DFT results

r2SCAN+D4 run on hydrogen chloride (HCl) (P2₁3) finished: unit-cell volume = 153.4 Å³, number of atoms in the cell = 8
r2SCAN+SOC run on Cu₄SiGeS₄Te₂ (Cm) finished: conventional cell volume = 492.0 Å³, number of atoms in the cell = 24
PBEsol run on KNaLiLaI₆ (R3) finished: cell volume (hexagonal axes) = 1195 Å³, number of atoms in the cell = 30
r2SCAN+SOC run on Cu₂CdSnSeTe₃ (Cm) finished: volume of the conventional unit cell (16 atoms) = 460.4 Å³
PBE+D3(BJ) run on HfSTe (P6̄m2) finished: unit cell volume = 147.0 Å³, number of formula units Z = 2
AM05 run on Ca₂Au₂AsP (Cm) finished: cell volume = 257.2 Å³, number of formula units Z = 2
MS2 run on NaSnAs (P3m1) finished: unit cell volume = 81.68 Å³, number of atoms in the cell = 3, volume per atom = 27.23 Å³
PBEsol run on Li4SrSe2I2 (P4/mmm) finished: unit cell volume = 247.2 Å³, number of atoms in the cell = 9, volume per atom = 27.47 Å³
r²SCAN run on Ni₇SiAs₂ (I4/mmm) finished: volume of the unit cell (20 atoms) = 241.6 Å³
PBEsol run on YCr2Ge2 (I4/mmm) finished: cell volume V (Z = 2) = 167.4 Å³
HSE06 run on L10 PdCu finished: unit cell volume = 27.03 Å³, number of atoms in the cell = 2, volume per atom = 13.52 Å³
PET-MAD (a learned potential that was trained on r2SCAN), at its own relaxed structure and not DFT's run on monoclinic germanium monophosphide (C2/m) finished: unit-cell volume = 536.2 Å³, number of formula units Z = 12, volume per atom = 22.34 Å³